Simulation summary

| crystal | space group | theory | energy above the convex hull [meV/atom] | cohesive energy (E_coh) [eV atom⁻¹] | density of states at the Fermi level [per eV per atom] | γ_band [mJ/(mol K²)] | volumetric mass density [g cm⁻³] |
|---|---|---|---|---|---|---|---|
| tetragonal Zn2Ru2YC | P4/mmm | r²SCAN | 0.0 | 4.87 | 0.40 | 5.64 | 8.03 |